Computed values

- inverse spinel Mn2FeO4 in Imma, #74, transition: Curie: PBE force theorem force-theorem Weiss temperature -1402 K